Calculated properties

crystal  space group  measured  theory  result
NaBiO2  C2/c  -  r2SCAN+rVV10  density 7.25 g/cm^3; formation energy with respect to competing phases -34 meV atom⁻¹; cohesive energy per atom 3.87 eV atom⁻¹
FeSn2F7  Cmcm  -  r2SCAN+U+rVV10  density 4.19 g/cm^3; formation energy with respect to competing phases 113 meV atom⁻¹
As<sub>2</sub>CaIr<sub>4</sub>Zn<sub>2</sub>  I4/mmm  -  DFT-r2SCAN  density 12.50 g/cm^3; cohesive energy per atom 4.84 eV atom⁻¹; total density of states (TDOS) at E<sub>F</sub> 0.255 per eV per atom
Li3Ge4Cl11  P-1  -  r2SCAN+D4  density 2.68 g/cm^3; formation energy with respect to competing phases 52 meV atom⁻¹
Ca<sub>5</sub>Cr<sub>2</sub>FeO<sub>8</sub>  Pmmm  -  r2SCAN+U  density 3.99 g/cm^3
B<sub>2</sub>La<sub>3</sub>N<sub>3</sub>Ni<sub>2</sub>  I4/mmm  density 6.942 g/cm³ (tetragonal, calculated from X-ray cell)  DFT-PBE  density 7.00 g/cm^3; formation energy with respect to competing phases 6 meV atom⁻¹; cohesive energy per atom 6.07 eV atom⁻¹; total density of states (TDOS) at E<sub>F</sub> 0.42 per eV per atom
Cs<sub>7</sub>Fe<sub>4</sub>Te<sub>8</sub>  R3m  -  r2SCAN+rVV10  density 4.65 g/cm^3; formation energy with respect to competing phases -17 meV atom⁻¹; cohesive energy per atom 3.24 eV atom⁻¹
Ba<sub>3</sub>Li  Fm-3m  -  DFT-PBEsol  density 3.606 g/cm^3; ⟨d<sub>NN</sub>⟩ 3.972 Å; unit cell dimension a 9.172 Å; average distance from Ba to its 8 nearest neighbors 3.972 Å; average distance from Li to its 8 nearest neighbors 3.972 Å
NaSi<sub>2</sub>O<sub>4</sub>(OH)·H<sub>2</sub>O  Fdd2  density 2.264 g/cm³ (grumantite, from X-ray cell)  DFT-r2SCAN  density 2.29 g/cm^3; formation energy with respect to competing phases -7 meV atom⁻¹; cohesive energy per atom 5.05 eV atom⁻¹
B2 rubidium iodide  -  RbI (Fm-3m): cohesive energy 515 kJ/mol, or 2.67 eV per atom (heats of formation); RbI (NaCl type, Fm-3m): density 3.55 g/cm³  DFT-r2SCAN  density 4.05 g/cm^3; formation energy with respect to competing phases 27 meV atom⁻¹; cohesive energy per atom 2.70 eV atom⁻¹
Fe<sub>2</sub>GaNi  P4<sub>2</sub>/mmc  -  DFT-PBE  density 8.27 g/cm^3; formation energy with respect to competing phases 69 meV atom⁻¹; cohesive energy per atom 4.44 eV atom⁻¹; total density of states (TDOS) at E<sub>F</sub> 0.69 per eV per atom
BiVO4  P3121  BiVO4 (pucherite, Pbcn): density 6.69 g/cm³  DFT-PBE  density 4.86 g/cm^3; formation energy with respect to competing phases 23 meV atom⁻¹; cohesive energy per atom 5.36 eV atom⁻¹
CrCu<sub>2</sub>GaO<sub>4</sub>  P-3m1  -  r2SCAN+rVV10  density 6.04 g/cm^3; formation energy with respect to competing phases -1 meV atom⁻¹; cohesive energy per atom 4.98 eV atom⁻¹
Ta2NiH2  I4cm  -  DFT-r2SCAN  density 13.94 g/cm^3; formation energy with respect to competing phases -14 meV atom⁻¹; cohesive energy per atom 5.30 eV atom⁻¹; total density of states (TDOS) at E<sub>F</sub> 0.43 per eV per atom
F<sub>7</sub>HfMnRb  Cm  -  r2SCAN+U  density 5.04 g/cm^3
Ga<sub>3</sub>Pt<sub>5</sub>  Cmmm  -  DFT-r2SCAN  density 16.53 g/cm^3; formation energy with respect to competing phases 23 meV atom⁻¹; cohesive energy per atom 5.20 eV atom⁻¹; total density of states (TDOS) at E<sub>F</sub> 0.32 per eV per atom